RbCe2Br6 (C2/c); r²SCAN+U; electric field gradient V_zz at Rb 1.36 ×10²¹ V/m²; rubidium electric field gradient (EFG) asymmetry parameter 0.92; Rb NQCC (absolute value) 4.39 MHz; highest ν_NQR(Rb) 2.49 MHz
Al₃MgBa (I4̄m2); r²SCAN; electric field gradient V_zz at Ba 4.74 ×10²¹ V/m²; barium electric field gradient (EFG) asymmetry parameter 0.00; Ba NQCC (absolute value) 27.1 MHz; highest ν_NQR(Ba) 13.5 MHz; electric field gradient V_zz at Mg -1.24 ×10²¹ V/m²; magnesium electric field gradient (EFG) asymmetry parameter 0.00
CoV₅P₆O₂₄ (P1); r²SCAN+U; electric field gradient V_zz at Co 9.65 ×10²¹ V/m²; cobalt electric field gradient (EFG) asymmetry parameter 0.23; Co NQCC (absolute value) 98.0 MHz; highest ν_NQR(Co) 20.9 MHz
PdSr₂Si₃ (Fmmm); r²SCAN; electric field gradient V_zz at Pd 14.9 ×10²¹ V/m²; palladium electric field gradient (EFG) asymmetry parameter 0.02; Pd NQCC (absolute value) 237 MHz; highest ν_NQR(Pd) 71.2 MHz
HgNaBF₄ (C2/m); r²SCAN; electric field gradient V_zz at Na -0.67 ×10²¹ V/m²; sodium electric field gradient (EFG) asymmetry parameter 0.11; Na NQCC (absolute value) 1.68 MHz; highest ν_NQR(Na) 0.843 MHz; boron electric field gradient (EFG) asymmetry parameter 0.78
MoV₂Ta (P4/mmm); r²SCAN; electric field gradient V_zz at Ta -0.32 ×10²¹ V/m²; tantalum electric field gradient (EFG) asymmetry parameter 0.00; Ta NQCC (absolute value) 24.2 MHz; highest ν_NQR(Ta) 5.18 MHz; electric field gradient V_zz at V 0.42 ×10²¹ V/m²; vanadium electric field gradient (EFG) asymmetry parameter 0.00
Sc3FeIn3Ge2 (P-62m); r²SCAN; electric field gradient V_zz at In -12.0 ×10²¹ V/m²; indium electric field gradient (EFG) asymmetry parameter 0.30; In NQCC (absolute value) 224 MHz; highest ν_NQR(In) 37.1 MHz; electric field gradient V_zz at Ge -6.61 ×10²¹ V/m²; germanium electric field gradient (EFG) asymmetry parameter 0.01
GdCsTe₂ (R3̄m); r²SCAN+rVV10; electric field gradient V_zz at Cs -10.1 ×10²¹ V/m²; cesium electric field gradient (EFG) asymmetry parameter 0.00; Cs NQCC (absolute value) 0.836 MHz; highest ν_NQR(Cs) 0.179 MHz; electric field gradient V_zz at Gd 1.12 ×10²¹ V/m²; gadolinium electric field gradient (EFG) asymmetry parameter 0.06
BiCa₂BaAs (P4mm); r²SCAN+rVV10; electric field gradient V_zz at Ba -6.72 ×10²¹ V/m²; barium electric field gradient (EFG) asymmetry parameter 0.00; Ba NQCC (absolute value) 38.4 MHz; highest ν_NQR(Ba) 19.2 MHz; electric field gradient V_zz at Ca -4.92 ×10²¹ V/m²; calcium electric field gradient (EFG) asymmetry parameter 0.22
C₂H₇Cl₂MnNO₂ (C2/c); r²SCAN+U+rVV10; electric field gradient V_zz at N 0.86 ×10²¹ V/m²; nitrogen electric field gradient (EFG) asymmetry parameter 0.88; N NQCC (absolute value) 0.424 MHz; highest ν_NQR(N) 0.411 MHz; electric field gradient V_zz at Mn -3.97 ×10²¹ V/m²; manganese electric field gradient (EFG) asymmetry parameter 0.84
EuNa₃F₆ (R3̄); r²SCAN; electric field gradient V_zz at F 1.77 ×10²¹ V/m²; fluorine electric field gradient (EFG) asymmetry parameter 0.34
IrCr₂C (R3m); r²SCAN; electric field gradient V_zz at C 0.43 ×10²¹ V/m²; carbon electric field gradient (EFG) asymmetry parameter 0.29
RhNiY₂ (P4/mmm); r²SCAN; electric field gradient V_zz at Y -2.47 ×10²¹ V/m²; yttrium electric field gradient (EFG) asymmetry parameter 0.73; electric field gradient V_zz at Ni 0.03 ×10²¹ V/m²; electric field gradient V_zz at Rh -0.93 ×10²¹ V/m²; rhodium electric field gradient (EFG) asymmetry parameter 0.00
Ir₂Rh₄Zr₂B (I4/mmm); r²SCAN; electric field gradient V_zz at Zr 1.74 ×10²¹ V/m²; zirconium electric field gradient (EFG) asymmetry parameter 0.00; Zr NQCC (absolute value) 7.41 MHz; highest ν_NQR(Zr) 2.22 MHz; rhodium electric field gradient (EFG) asymmetry parameter 0.56
BiAgTeO₆ (P3̄1c); r²SCAN; electric field gradient V_zz at Ag -1.98 ×10²¹ V/m²; silver electric field gradient (EFG) asymmetry parameter 0.00; electric field gradient V_zz at Bi 20.2 ×10²¹ V/m²; bismuth electric field gradient (EFG) asymmetry parameter 0.00; Bi NQCC (absolute value) 206 MHz; highest ν_NQR(Bi) 34.4 MHz
GaWTi₂ (P4/mmm); r²SCAN; electric field gradient V_zz at Ga -3.87 ×10²¹ V/m²; gallium electric field gradient (EFG) asymmetry parameter 0.00; Ga NQCC (absolute value) 16.0 MHz; highest ν_NQR(Ga) 8.00 MHz
HfInAgS₄ (Imma); r²SCAN; electric field gradient V_zz at Hf -3.82 ×10²¹ V/m²; hafnium electric field gradient (EFG) asymmetry parameter 0.88; Hf NQCC (absolute value) 312 MHz; highest ν_NQR(Hf) 61.2 MHz
MoWSr₂O₆ (P2₁/c); r²SCAN+U; electric field gradient V_zz at Mo 2.59 ×10²¹ V/m²; molybdenum electric field gradient (EFG) asymmetry parameter 0.29; Mo NQCC (absolute value) 1.38 MHz; highest ν_NQR(Mo) 0.406 MHz
Pd₁₂Mn₃V (P4/mmm); r²SCAN; electric field gradient V_zz at V -0.64 ×10²¹ V/m²; vanadium electric field gradient (EFG) asymmetry parameter 0.00; V NQCC (absolute value) 0.802 MHz; highest ν_NQR(V) 0.172 MHz
GaZr4S8 (F-43m); r²SCAN; electric field gradient V_zz at Ga 0.00 ×10²¹ V/m²; electric field gradient V_zz at Zr 1.46 ×10²¹ V/m²; zirconium electric field gradient (EFG) asymmetry parameter 0.00; Zr NQCC (absolute value) 6.21 MHz; highest ν_NQR(Zr) 1.86 MHz
Mo₄UCaO₁₆ (P2/c); r²SCAN; electric field gradient V_zz at Ca 0.61 ×10²¹ V/m²; calcium electric field gradient (EFG) asymmetry parameter 0.24; Ca NQCC (absolute value) 0.600 MHz; highest ν_NQR(Ca) 0.128 MHz; electric field gradient V_zz at U 93.8 ×10²¹ V/m²; uranium electric field gradient (EFG) asymmetry parameter 0.03
Lu(SeO3)F (P21/m); r²SCAN; electric field gradient V_zz at Lu 2.68 ×10²¹ V/m²; lutetium electric field gradient (EFG) asymmetry parameter 0.51; Lu NQCC (absolute value) 226 MHz; highest ν_NQR(Lu) 47.1 MHz; electric field gradient V_zz at Se -35.4 ×10²¹ V/m²; selenium electric field gradient (EFG) asymmetry parameter 0.16
KAgTiSe3 (P21/m); r²SCAN+rVV10; electric field gradient V_zz at Ti -2.82 ×10²¹ V/m²; titanium electric field gradient (EFG) asymmetry parameter 0.25; Ti NQCC (absolute value) 16.8 MHz; highest ν_NQR(Ti) 3.58 MHz
PtNiMo (Imm2); r²SCAN; electric field gradient V_zz at Ni -2.59 ×10²¹ V/m²; nickel electric field gradient (EFG) asymmetry parameter 0.72